| Compound | Space group | System | Method | Remark | Result |
|---|---|---|---|---|---|
| monoclinic CoSF(101) slab | P2/m, no. 10 | F-terminated, with S beneath | r²SCAN | - | surface energy 0.54 J/m² |
| β-ammonium carbamate (NH<sub>4</sub>CH<sub>2</sub>O<sub>2</sub>N) | - | - | r2SCAN+rVV10 | - | nearest neighbours (H–N) 1.01 Å; nearest neighbours (C–O) 1.27 Å |
| Zn2Cd3SeS4 | Cm | - | DFT-LDA | - | mean electron mass 0.12 electron masses |
| monoclinic Ca<sub>2</sub>CrHfO<sub>6</sub>(001) slab | P2<sub>1</sub>/c, no. 14 | O-terminated, with 2 Ca beneath, from the bulk band edges | r2SCAN+U | - | surface ionization energy 3.90 eV |
| Sb2F7 | P21/m | - | HSE | - | calculated least direct gap 5.40 eV; calculated band gap with spin-orbit coupling 5.35 eV; calculated least direct gap with spin-orbit coupling 5.39 eV |
| orthorhombic ordered Ba<sub>0.5</sub>Sr<sub>1.5</sub>Si(001) slab | Pmn2<sub>1</sub>, no. 31 | - | r²SCAN | - | surface energy 0.55 J/m² |
| Rh6In2N | Fm-3m | - | r²SCAN | - | electrons per atom (filled shells, Rh 4d) 8.2; band centre from the Fermi level (filled shells, Rh 4d) -2.58 eV; electrons per atom (filled shells, In 5s) 1.1; band centre from the Fermi level (filled shells, In 5s) -6.59 eV; electrons per atom (filled shells, In 5p) 2.0; band centre from the Fermi level (filled shells, In 5p) -3.72 eV |
| monoclinic CoRuAs<sub>6</sub> | C2/m, no. 12 | - | r²SCAN | - | resistivity times mean free path along worst axis 56.9 ×10⁻¹⁶ Ω m² |
| orthorhombic BaLaGaO<sub>4</sub> | P2<sub>1</sub>2<sub>1</sub>2<sub>1</sub>, no. 19 | holes | r2SCAN+SOC | - | Seebeck coefficient at 600 K (doping 1e+18 per cm³) 778 μV/K; Seebeck coefficient at 600 K (doping 1e+19 per cm³) 580 μV/K; Seebeck coefficient at 600 K (doping 1e+20 per cm³) 383 μV/K; Seebeck coefficient at 600 K (doping 1e+21 per cm³) 194 μV/K |
| a-AlLuZrO<sub>x</sub>N<sub>y</sub> (Al:Lu:Zr = 51:41:8, O:N = 62:38) | - | - | r²SCAN | a learned potential made the glass | static dielectric constant 13.7 |
| monoclinic Y<sub>6</sub>C<sub>3</sub>Te<sub>2</sub> | C2/m, no. 12 | - | r²SCAN | - | shear modulus 47.9 GPa; Young's modulus 119 GPa; Poisson ratio 0.24; density 5.30 g/cm³; hydrostatic bulk modulus 76.6 GPa; universal anisotropy index 0.28 |
| monoclinic Sc<sub>4</sub>Ti<sub>2</sub>Si<sub>3</sub>N<sub>3</sub> | C2/c, no. 15 | - | r²SCAN | - | resistivity times mean free path along worst axis 46.8 ×10⁻¹⁶ Ω m² |
| hexagonal BiNb<sub>3</sub>Te<sub>3</sub> | P6<sub>3</sub>/m, no. 176 | - | r2SCAN+rVV10 | - | energy of formation -0.39 eV per atom |
| monoclinic Sb<sub>2</sub>AsSe | Cm, no. 8 | - | r2SCAN+rVV10 | - | states at the Fermi level 0.31 per eV per atom |
| rhombohedral BaMn<sub>2</sub>(PO<sub>4</sub>)<sub>2</sub> | R-3, no. 148 | - | r2SCAN+U shifted to the HSE06 gap | - | onset of direct absorption at 1 per μm 6.02 eV; calculated onset above band gap 0.34 eV; onset of direct absorption at 10 per μm 6.28 eV; direct absorption at 589 nm 0.00 per μm; efficiency of an ideal solar cell 0.5 μm thick by direct absorption 0.0 % |
| tetragonal La<sub>2</sub>Pt<sub>4</sub>ZnSb<sub>3</sub> | P-4m2, no. 115 | - | r²SCAN | - | interband ε2 (3 eV) 11; interband ε2 (5 eV) 8.1 |
| orthorhombic FeSn<sub>2</sub> | Fddd, no. 70 | - | r²SCAN | - | mean Bader charge (Fe) 0.02 e; mean Bader charge (Sn) -0.01 e |
| orthorhombic PbSnSeS | Pmm2, no. 25 | (100) plane strained biaxially by +3%, remaining dimensions unchanged | GGA-PBEsol | - | lowest optical phonon at the zone centre (negative if imaginary) -107.7 cm⁻¹ |
| tetragonal Li<sub>2</sub>SrSiSe<sub>4</sub> | I-42m, no. 121 | - | r²SCAN | - | nearest neighbours (Si–Se) 2.28 Å; nearest neighbours (Li–Se) 2.59 Å; nearest neighbours (Sr–Se) 3.25 Å |
| tetragonal AgH<sub>4</sub>F<sub>5</sub> | I4<sub>1</sub>/a, no. 88 | - | r²SCAN | - | energy above hull 1 meV/atom; cohesive energy 3.23 eV/atom; density 3.15 g/cm³ |
| monoclinic Zn<sub>2</sub>NiPaO<sub>6</sub> | C2/c, no. 15 | - | r2SCAN+U | - | mean Bader basin volume (Zn) 10.5 Å³; mean Bader basin volume (Ni) 8.0 Å³; mean Bader basin volume (Pa) 15.7 Å³; mean Bader basin volume (O) 12.9 Å³ |
| D022 VNi<sub>3</sub> | - | - | PET-OMat-S (machine-learned potential) | - | energy of formation -0.24 eV per atom |
| MnPt2Cu6 | C2/m | (100) surface, 10.5 Å film | HSE | not the ground state | density of states within about 0.2 eV of the Fermi level 0.270 states/eV per atom; spin polarisation near the Fermi level -2.90 %; largest spin moment on one atom 4.247 μB |
| Sn2TiTe6 | R-3 | - | optB88-vdW | - | lowest optical phonon at the zone centre (negative if imaginary) 41.58 cm⁻¹ |
| monoclinic ordered CdSnAs<sub>0.5</sub>Sb<sub>1.5</sub> | C2, no. 5 | +3% [100] uniaxial strain | r²SCAN | - | longest distance from Sn to its first shell of neighbours 2.844 Å; mean transverse strain -0.956 % |
| hexagonal LaRh<sub>3</sub>Ga<sub>2</sub> | P6/mmm, no. 191 | - | r²SCAN | - | shear modulus 76.4 GPa; Young's modulus 196 GPa; Poisson ratio 0.29; density 9.29 g/cm³; hydrostatic bulk modulus 151 GPa; universal anisotropy index 0.05 |
| orthorhombic YV<sub>6</sub>Ge<sub>6</sub> | Immm, no. 71 | - | r²SCAN | - | nearest neighbours (V–Ge) 2.56 Å; nearest neighbours (Ge–Ge) 2.65 Å; nearest neighbours (Y–Ge) 2.88 Å |
| monoclinic C<sub>2</sub>H<sub>4</sub>B<sub>7</sub>N<sub>7</sub>(001) slab | Pm, no. 6 | - | r2SCAN+rVV10 | - | surface energy 0.17 J/m² |
| Au(111) (Fm-3m)/La<sub>2</sub>O<sub>2</sub>Se(01-11) (P-3m1) | - | - | r2SCAN+rVV10 | - | shortest distance across 2.53 Å; interface dipole 1.60 eV |
| monoclinic Cs<sub>3</sub>TiBr<sub>6</sub> | C2/c, no. 15 | - | HSE | - | calculated band gap 2.71 eV |
| tetragonal Nb<sub>5</sub>As<sub>4</sub> | I4/m, no. 87 | - | r²SCAN | - | interband ε2 (0.5 eV) 64; interband ε2 (0.75 eV) 41; interband ε2 (1 eV) 33; interband ε2 (1.25 eV) 31; interband ε2 (1.5 eV) 25; interband ε2 (2 eV) 19 |
| bixbyite In<sub>2</sub>O<sub>3</sub> | Ia-3, no. 206 | Mg<sub>In</sub>–Sn<sub>In</sub> center | PBE0 | - | binding energy (positive if they attract) (Mg_In(0) + Sn_In(+1) → Mg_In–Sn_In(+1)) 0.17 eV; binding energy (positive if they attract) (Mg_In(-1) + Sn_In(+1) → Mg_In–Sn_In(0)) 0.41 eV |